Calculations on a Li-on-Si antisite in NaLi₃SiO₄ (I4₁/a, no. 88) with r2SCAN with HSE06 band edges yield a PL band width W(300 K) for electron capture by the 0 state of 0.82 eV. Calculations on a F dopant on an O site in brannerite-type ZnV₂O₆ (C2/m, no. 12) (on the 4i (0.35, 0, 0.89) site) with r2SCAN with HSE06 band edges yield a PL band width W(300 K) for hole capture by the 0 state of 0.50 eV. Calculations on a N dopant on a S site in ScInS₃ (Cmc2₁, no. 36) (Wyckoff site 4a, x = 0, y = 0.39, z = 0.68) with r2SCAN+rVV10 with HSE06 band edges (remark: further charges may be stable) yield a PL band width W(300 K) for electron capture by the 0 state of 0.44 eV. With HSE06, we obtain for a Ti interstitial defect in CdTe (remark: further charges may be stable) a PL band width W(300 K) for hole capture by the +1 state of 0.25 eV.